formula; symmetry; case; functional; remark; thermopower S with 1e+18 carriers/cm³ at 300 K [μV/K]; thermopower S with 1e+19 carriers/cm³ at 300 K [μV/K]; thermopower S with 1e+20 carriers/cm³ at 300 K [μV/K]; thermopower S with 1e+21 carriers/cm³ at 300 K [μV/K]
TiRuSi; Pnma; holes; r²SCAN + SOC; The undoped crystal's own electrons and holes change the coefficient by 10 μV/K or more up to 10²¹ per cm³ at 300 K, up to 10²¹ at 600 K and up to 10²¹ at 900 K, and the second set's often at heavier doping and lower temperature too. Those values, of which some even have their sign reversed, hang on the overlap, and on giving electrons and holes the same relaxation time. HSE06 gives these bands no gap; -24; -24; -23; 9